compound & symmetry & method & ΔE_f [eV/atom] \\
\hline
NiAl2Se4 & R-3m & r²SCAN+rVV10 & -0.8 \\